First-principles data

formula; symmetry; functional; paramagnet's gap in DMFT's optics [eV]; reflectance at 5000 nm by DMFT [%]; solar absorptance of a flat surface by DMFT [%]
Mn2FeSi; F-43m, no. 216; r2SCAN+DMFT at 600 K with a fixed double counting; 0.0; 63; 36